C6H20Cl4N4 (C2/m)
functional: r2SCAN+rVV10
energy above hull: 119 meV/atom
cohesive energy: 3.87 eV/atom
density: 1.57 g/cm³

titanium trisulphide (P21/m)
functional: r2SCAN+rVV10
energy above hull: 0.0 meV/atom
cohesive energy: 4.70 eV/atom
density: 3.22 g/cm³
lab value: density 3.22 g/cm³ (pycnometry)

RbKFe2Se4 (C2)
functional: r2SCAN+rVV10
energy above hull: 2 meV/atom
cohesive energy: 3.72 eV/atom
density: 4.08 g/cm³

Ba4Fe3S6F4 (Pnma)
functional: r2SCAN
energy above hull: 1 meV/atom
cohesive energy: 4.88 eV/atom
density: 4.53 g/cm³

C5H5NS (P21/c)
functional: r2SCAN+rVV10
energy above hull: 183 meV/atom
cohesive energy: 4.86 eV/atom
density: 1.50 g/cm³

KCdAsBr6 (P312)
functional: r2SCAN+rVV10
energy above hull: 50 meV/atom
cohesive energy: 2.54 eV/atom
density: 3.97 g/cm³

PbPdBr5 (C2/c)
functional: r2SCAN+rVV10
energy above hull: 36 meV/atom
cohesive energy: 2.75 eV/atom
density: 5.55 g/cm³

Ca6Te5Se (C2/m)
functional: r2SCAN+rVV10
energy above hull: 13 meV/atom
cohesive energy: 4.36 eV/atom
density: 4.29 g/cm³
formation energy with spin-orbit coupling: -1.974 eV/atom

Ni(PF6)2 (P-1)
functional: r2SCAN+U+rVV10
energy above hull: 21 meV/atom
density: 3.59 g/cm³

K3PaV2S6 (C2/m)
functional: r2SCAN
energy above hull: 11 meV/atom
cohesive energy: 4.60 eV/atom
density: 3.92 g/cm³
formation energy with spin-orbit coupling: -1.606 eV/atom

SrAgBiF6 (P42nm)
functional: r2SCAN
energy above hull: 107 meV/atom
cohesive energy: 4.09 eV/atom
density: 5.16 g/cm³
formation energy with spin-orbit coupling: -2.670 eV/atom

Rb3CrV2O8 (P-3m1)
functional: r2SCAN+U
energy above hull: 14 meV/atom
density: 4.09 g/cm³

C10H10N4 (P21212)
functional: r2SCAN+rVV10
energy above hull: 205 meV/atom
cohesive energy: 4.99 eV/atom
density: 1.48 g/cm³

UZr2F12 (C2/m)
functional: r2SCAN+U
energy above hull: 0.0 meV/atom
density: 5.36 g/cm³

KLiMgS2 (C2/m)
functional: r2SCAN
energy above hull: 5 meV/atom
cohesive energy: 3.56 eV/atom
density: 1.89 g/cm³

K2Ca3Br8 (C2/m)
functional: r2SCAN+rVV10
energy above hull: 25 meV/atom
cohesive energy: 3.77 eV/atom
density: 3.00 g/cm³

CaGa2TeO6 (C2/c)
functional: r2SCAN
energy above hull: 84 meV/atom
cohesive energy: 4.73 eV/atom
density: 4.97 g/cm³
formation energy with spin-orbit coupling: -2.020 eV/atom

Ag3InZrTe4 (P-43m)
functional: r2SCAN+rVV10
energy above hull: 177 meV/atom
cohesive energy: 3.45 eV/atom
density: 5.66 g/cm³
formation energy with spin-orbit coupling: -0.312 eV/atom

C6H10N20O6 (P-1)
functional: r2SCAN+rVV10
energy above hull: 489 meV/atom
cohesive energy: 4.34 eV/atom
density: 1.90 g/cm³

strontium iron niobate (P4/mmm)
functional: r2SCAN+U
energy above hull: 25 meV/atom
density: 5.51 g/cm³

(NH4)2PdBr6 (Fm-3m)
functional: r2SCAN+rVV10
energy above hull: 8 meV/atom
cohesive energy: 2.98 eV/atom
density: 3.86 g/cm³

K3Pu2O5F2 (P-1)
functional: r2SCAN+U
energy above hull: 87 meV/atom
density: 5.82 g/cm³

RbPdAlF6 (Pnma)
functional: r2SCAN
energy above hull: 0.0 meV/atom
cohesive energy: 4.43 eV/atom
density: 4.25 g/cm³

Ca2BiFeO6 (C2/m)
functional: r2SCAN+U
energy above hull: 19 meV/atom
density: 5.86 g/cm³
formation energy with spin-orbit coupling: -2.121 eV/atom

PtGeS3 (C2/m)
functional: r2SCAN+rVV10
energy above hull: 52 meV/atom
cohesive energy: 4.32 eV/atom
density: 5.60 g/cm³
formation energy with spin-orbit coupling: -0.429 eV/atom

Ag2HgICl3 (Cm)
functional: r2SCAN+rVV10
energy above hull: 23 meV/atom
cohesive energy: 2.40 eV/atom
density: 6.01 g/cm³
formation energy with spin-orbit coupling: -0.606 eV/atom

EuBe2(BO3)2 (Fddd)
functional: r2SCAN
energy above hull: 39 meV/atom
cohesive energy: 6.46 eV/atom
density: 4.27 g/cm³

In2HfI6 (R-3)
functional: r2SCAN+rVV10
energy above hull: 12 meV/atom
cohesive energy: 3.11 eV/atom
density: 5.42 g/cm³
formation energy with spin-orbit coupling: -0.793 eV/atom

AgCuCdSiS4 (I-4)
functional: r2SCAN
energy above hull: 11 meV/atom
cohesive energy: 3.64 eV/atom
density: 4.44 g/cm³

NbSeSBr2 (P-1)
functional: r2SCAN+rVV10
energy above hull: 2 meV/atom
cohesive energy: 4.06 eV/atom
density: 4.76 g/cm³

SbP5 (Cm)
functional: r2SCAN+rVV10
energy above hull: 100 meV/atom
cohesive energy: 3.32 eV/atom
density: 3.29 g/cm³
formation energy with spin-orbit coupling: 0.101 eV/atom

C13H13Br3O3 (P-1)
functional: r2SCAN+rVV10
energy above hull: 275 meV/atom
cohesive energy: 4.64 eV/atom
density: 2.19 g/cm³